Computed values

Within PET-MAD-S 1.6 (machine-learned potential), KLiCdTe2 (No. 156) is found to have a cell volume V of 159.0 Å³ and a number of formula units Z of 1.

Within r2SCAN+U, Li2CoFe3O6 (No. 12) is found to have a cell volume V of 225.4 Å³ and a number of formula units Z of 2.